compound & symmetry & system & functional & result \\
\hline
Th-Co compound ThCo5 & P6/mmm & - & r²SCAN & density 10.3 g/cm³ \\
ZnInGeAs3 & Cm & +1.5% biaxial strain in the (001) plane & r²SCAN & calculated band gap 0.00 eV \\
Mg-Sc-Cu compound MgScCu & I4mm & - & HSE06 & elastic Debye temperature 389.4 K \\
SnPt2SSe5 & P3m1 & +3% biaxial strain in the (0001) plane & r2SCAN+D3(BJ) & strain normal to the (0001) plane -5.212 % \\
Hf2InC MAX phase & - & at 12 GPa & r²SCAN & volume 16.3 Å³ per atom \\
K-Hg compound KHg & P-1 & - & r²SCAN & unscreened plasma energy of free electrons 2.57 eV; least unscreened plasma energy over polarisations 2.03 eV; lowest plasmon 2.46 eV; width of clear window above plasmon 0.25 eV; plasmonic quality −ε1/ε2 at 633 nm 1.5; sunlight absorbed by an opaque piece 45 % \\
Pu2O(PO4)2 & C2221 & - & r2SCAN+U & site moments (Pu) 3.42 μB \\
LiGe3N4 & Pbca & - & r2SCAN, of the electrons alone, at long wavelengths & refractive index 2.264; birefringence 0.081 \\